First-principles data

monoclinic Mg2Si5N8 [Cc] by diffusion Monte Carlo on cohesion (with LDA's fixed nodes, against r²SCAN) → cohesive energy correction ΔE_coh from diffusion quantum Monte Carlo 0.01 eV/atom
rhombohedral Al3O3N [R-3m] by diffusion Monte Carlo on cohesion (with LDA's fixed nodes, against r²SCAN) → cohesive energy correction ΔE_coh from diffusion quantum Monte Carlo -0.01 eV/atom
monoclinic Na3BI6 [C2/m] by diffusion Monte Carlo on cohesion (with LDA's fixed nodes, against r²SCAN) → cohesive energy correction ΔE_coh from diffusion quantum Monte Carlo 0.02 eV/atom
tetragonal Sr3SiO5 [P4/ncc] by diffusion Monte Carlo on cohesion (with LDA's fixed nodes, against r²SCAN) → cohesive energy correction ΔE_coh from diffusion quantum Monte Carlo -0.09 eV/atom